| Crystal | Symmetry | Theory | Result |
|---|---|---|---|
| Y2ZnInAl | P21/m, monoclinic | r2SCAN | modulus of the indium nuclear quadrupole coupling e²Qq/h 153 MHz; In NQR frequency ν_NQR (highest line) 25.3 MHz; Vzz(Al) -1.33 ×10²¹ V/m²; quadrupole asymmetry parameter for aluminum 0.44; modulus of the aluminum nuclear quadrupole coupling e²Qq/h 4.72 MHz; Al NQR frequency ν_NQR (highest line) 1.37 MHz |
| EuYbI4 | P2/m, monoclinic | r2SCAN+rVV10 shifted to the HSE06 gap | photon energy hν at the 1 per micron onset of direct absorption 2.83 eV; computed absorption threshold measured from the band-gap energy 0.05 eV; photon energy hν at the 10 per micron onset of direct absorption 3.37 eV; α_dir(589 nm) 0.00 per μm; ideal PCE at 0.5 μm absorber thickness (direct transitions only) 6.5 % |
| La2Ni3RuAs4 | P-4m2, tetragonal | r2SCAN | Vzz(La) 2.14 ×10²¹ V/m²; quadrupole asymmetry parameter for lanthanum 0.31; modulus of the lanthanum nuclear quadrupole coupling e²Qq/h 10.7 MHz; La NQR frequency ν_NQR (highest line) 2.27 MHz; Vzz(Ru) -7.77 ×10²¹ V/m²; quadrupole asymmetry parameter for ruthenium 0.00 |
| Cs2Y7CBr18 | R-3, rhombohedral | r2SCAN | magnetic ordering temperature in the mean-field approximation 96 K; paramagnetic Curie temperature θp 93 K; magnon bandwidth 405 meV |